Computed values

GGA-PBEsol run on LiBiHf2O6 [R3] finished: unit cell volume (hexagonal axes) = 382.9 Å³, number of atoms in the cell = 30, volume per atom = 12.76 Å³
GGA-PBE run on Ge3O8Si [C2] finished: unit cell volume = 370.8 Å³, number of formula units Z = 2
DFT-LDA run on Br6GaTi [R-3] finished: unit cell volume (hexagonal axes) = 593.7 Å³, number of atoms in the cell = 24, volume per atom = 24.74 Å³
r2SCAN meta-GGA run on Al4GaN12P7 [P3m1] finished: unit cell volume = 263.0 Å³, number of formula units Z = 1, volume per atom = 10.96 Å³